DFT results

crystal & space group & system & functional & result \\
\hline
Zn3BaSb3 & No. 176 & 121Sb Mössbauer spectrum & r2SCAN+rVV10 & isomer shift at Sb nuclei (InSb standard) 0.45 mm/s; electric quadrupole interaction parameter eQV_zz for antimony -4.42 mm/s; zz component of the Sb electric-field-gradient tensor in its principal axis system 10.1 ×10²¹ V/m²; η of the EFG at Sb 0.31 \\
CuSiAsSe & R3m & - & DFT-PBEsol & E_form -0.2 eV/atom \\
alpha-quartz SiO2 & - & complex formed by a C substitutional on O and a K interstitial (C_O–K_i) & PBE0 & (+/0) donor level above the valence band 3.80 eV; (0/−) acceptor level above the valence band 4.58 eV \\
SrHOF & No. 186 & +4.5% shear, axes [1-100] and [11-20] & DFT (LDA) & electron band mass 0.47 m0 \\
Cr2PbBaO8 & No. 12 & - & DFT (r2SCAN) & per-atom electron population of the occupied Cr(3d) states 3.9; mean energy of the filled chromium 3d states measured from the valence band edge -3.84 eV; per-atom electron population of the occupied O(2p) states 4.7; mean energy of the filled oxygen 2p states measured from the valence band edge -2.32 eV \\
ZnPd3 & No. 221 & +1.5% biaxial (001) strain at constant perpendicular cell length & WC & minimum optical phonon frequency ω_min at the Γ point (imaginary modes negative) 122.9 cm⁻¹ \\
GaBiTeO6 & No. 149 & Si substitutional on Ga (Si_Ga), under the most favorable growth conditions for the defect & r2SCAN with HSE06 band edges & defect formation energy with EF halfway between the VBM and CBM 0.96 eV \\
Cu2GaAlO2(AsO4)2 & P21 & - & hybrid DFT (HSE06) & calculated band-gap energy 4.4 eV \\